[GGA-PBEsol] iron diboride (Pmmn, #59): cell volume V = 44.91 Å³, number of atoms in the cell = 6, volume per atom = 7.486 Å³
[r2SCAN+rVV10] Fr2HoAgBr6 (Fm-3m, #225): cell volume V = 1391 Å³, number of atoms in the cell = 40
[r²SCAN] Ga2Al (C2/m): cell volume V = 102.4 Å³, number of atoms in the cell = 6
[PET-OMAD-S (machine-learned potential)] L12 HfIr3: cell volume V (Z = 1) = 60.31 Å³, volume per atom = 15.08 Å³
[GGA-PBEsol] Au4CuIn (F-43m, #216): cell volume V = 445.3 Å³, number of formula units Z = 4, volume per atom = 18.55 Å³
[r²SCAN] Ti4AgGaC2 (P-6m2, #187): cell volume V (8 atoms) = 110.9 Å³
[r²SCAN] Ta3Pd2Se (P4/nmm, #129): cell volume V = 211.7 Å³, number of atoms in the cell = 12
[r²SCAN] HoMgIn (P-62m): cell volume V (Z = 3) = 224.2 Å³